DFT results

Compound & Symmetry & System & Functional & n-type Seebeck coefficient S (10¹⁹ cm⁻³, 300 K, AMSET) [uV/K] & n-type PF_max at 300 K calculated with AMSET [μW/(cm K²)] & Peak n-type thermoelectric power factor S²σ at 300 K along the most favorable axis, from AMSET [μW/(cm K²)] & AMSET n-type PF_best/PF_worst at 300 K and the optimal doping for the best axis & Peak dimensionless figure of merit for electron carriers at 300 K with an assumed phonon thermal conductivity κ$_{ph}$ \\
\hline
tetragonal NaCu$_{7}$Ti$_{2}$Se$_{8}$ (sodium copper titanium selenide) & P-4m2, no. 115 & temperature: 300, bands: hse06, carriers: electrons, doping: 19 & AMSET without the carriers' screening of phonons (r²SCAN's bands fitted to HSE06's, with spin-orbit coupling) & -507 & 14.5 & 16.1 & 1.2 & 0.35 \\